r2SCAN run on Ba8PdIn2 (space group #12) finished: plasma frequency ωp = 0.49 eV, √⟨v_F²⟩ = 1.20 ×10⁵ m/s, interconnect figure of merit ρλ = 274 ×10⁻¹⁶ Ω m², smallest principal plasma frequency = 0.38 eV, largest principal plasma frequency = 0.53 eV, figure of merit ρλ along the optimal transport axis = 226 ×10⁻¹⁶ Ω m²
r2SCAN run on Sc2Co3Rh (space group #194) finished: plasma frequency ωp = 2.60 eV, √⟨v_F²⟩ = 2.76 ×10⁵ m/s, interconnect figure of merit ρλ = 21.4 ×10⁻¹⁶ Ω m², smallest principal plasma frequency = 2.59 eV, largest principal plasma frequency = 2.62 eV, figure of merit ρλ along the optimal transport axis = 20.6 ×10⁻¹⁶ Ω m²